Simulation summary

Within vdW-DF2, PbMo6C3Ge4 (R3m) (remark: doubtful: it includes the strain energy of another functional's geometry) is found to have an energy of formation of 0.70 eV per atom.
Within HSE06, In5AlP5As (P3m1) (remark: doubtful: it includes the strain energy of another functional's geometry) is found to have an energy of formation of -0.38 eV per atom.
Within r²SCAN+SOC, La2ZnSi (P2_1/m) (remark: doubtful: it includes the strain energy of another functional's geometry) is found to have an energy of formation of -0.58 eV per atom.
Na2PbZnF6 (Fm-3m) was studied in LDA, where its energy of formation equals -2.44 eV per atom.
Within r2SCAN, KPtO2 (Cmcm) is found to have an energy of formation of -1.06 eV per atom.
Within revTPSS, LaTe3 (Cmcm) is found to have an energy of formation of -1.15 eV per atom.
Within mBEEF, inverse perovskite La3InO (remark: doubtful: it includes the strain energy of another functional's geometry) is found to have an energy of formation of -1.58 eV per atom.
Within r2SCAN, C14 ScFe2 is found to have an energy of formation of -0.15 eV per atom.
Within r2SCAN, Mn10AlSi9N20 (P1) is found to have an energy of formation of -1.03 eV per atom.
Within r2SCAN, Sc5GaS4 (I4/m) is found to have an energy of formation of -1.83 eV per atom.
Within optB86b-vdW, Cd4As2Br3 (Pa-3) is found to have an energy of formation of -0.48 eV per atom.
Within MACE-MPA-0 (machine-learned potential), Fe6Mn5Ni (Immm) is found to have an energy of formation of 0.04 eV per atom.
Within r²SCAN+D3(BJ), C5H8BrIN2OS (P-1) is found to have an energy of formation of -0.33 eV per atom.
Within r2SCAN, Ce5Si4 (P4_12_12) is found to have an energy of formation of -0.71 eV per atom.
Within r2SCAN, Cr4SnGeN2 (P-6m2) is found to have an energy of formation of -0.32 eV per atom.
Ca3Mg3Ni4O12 (Cmmm) was studied in PBEsol, where its energy of formation equals -1.78 eV per atom.
Within r²SCAN+U, Cs2NiU3O12 (R-3m) is found to have an energy of formation of -2.62 eV per atom.
LiTlNpF6 (P-31c) was studied in r2SCAN, where its energy of formation equals -3.31 eV per atom.
Within r2SCAN, TiIrGe (Pnma) is found to have an energy of formation of -0.78 eV per atom.
Within r²SCANh, Sr2YbNbO6 (P2_1/c) is found to have an energy of formation of -3.34 eV per atom.
CuTaO3 (C2/m) was studied in r2SCAN, where its energy of formation equals -2.28 eV per atom.
Within r2SCAN, VCoPt (Cmcm) is found to have an energy of formation of -0.34 eV per atom.
A random substitutional alloy of Ti2InN0.25C0.75 (P6_3/mmc) was studied in r2SCAN, where its energy of formation equals -0.91 eV per atom.
Within PET-OMat-S+D3(BJ) (machine-learned potential), Li2CdSiSe4 (I-4) is found to have an energy of formation of -0.82 eV per atom.